Computed values

crystal & space group & system & method & result \\
\hline
Rb2LaNb2O7Cl & P4/mmm & electrons & r2SCAN+SOC & thermopower S with 1e+18 carriers/cm³ at 600 K -569 μV/K; thermopower S with 1e+19 carriers/cm³ at 600 K -372 μV/K; thermopower S with 1e+20 carriers/cm³ at 600 K -178 μV/K; thermopower S with 1e+21 carriers/cm³ at 600 K -32 μV/K \\
CoPdBe & I4mm, #107 & - & DFT (r2SCAN) & bulk elastic modulus 178 GPa \\